* TlNbI3Br2Cl [P1]: r2SCAN, static, by perturbation theory static SHG d_max (parallel polarizations) 146.65 pm/V, powder-averaged static SHG coefficient 102.63 pm/V